DFT results

r2SCAN with spin–orbit coupling predicts that free carriers (electrons) in cubic cesium trichlorostannate (remark: The undoped crystal's own electrons and holes change the coefficient by 10 μV/K or more up to 10¹⁸ per cm³ at 900 K, and the second set's often at heavier doping and lower temperature too. Those values hang on the gap, and on giving electrons and holes the same relaxation time. r2SCAN usually makes a gap too narrow. HSE06 gives these bands a gap of 0.81 eV) has a Seebeck coefficient at 600 K (doping 1e+18 per cm³) of -386 μV/K, a Seebeck coefficient at 600 K (doping 1e+19 per cm³) of -214 μV/K and a Seebeck coefficient at 600 K (doping 1e+20 per cm³) of -107 μV/K.